DFT results

Task: estimate the r²SCAN result for Sr₂BaO₃ (space group P3̄m1, trigonal).
Answer: electron Frohlich coupling 2.82, electron polaron binding 159 meV, electron polaron mass 1.0 m_e and mean longitudinal polar phonon 54 meV

Q: What does r2SCAN+rVV10 give for Cs2MgU2Se6 (space group C2/m)?
A: The spin polarisation of current is 100 %.